| crystal | space group | theory | remark | highest-frequency Γ mode without LO–TO splitting [cm^-1] |
|---|---|---|---|---|
| ordered Mg0.25Hg0.375Zn0.375S | P3m1 | PET-OMAD-S+D3(BJ) (machine-learned potential) | without LO-TO splitting | 400 |